Computed values

| Crystal | Symmetry | Case | Method | Surface energy [J/m2] |
|---|---|---|---|---|
| AlGaInN3 (0 0 1) | P21, No. 4 | 14.6 Å film | PET-OMat-S (machine-learned potential) | 1.82 |